1. CsLiNiF6 [P312]: hybrid DFT (HSE06) volume of the conventional unit cell 149.6 Å³, number of formula units Z 1, volume per atom 16.62 Å³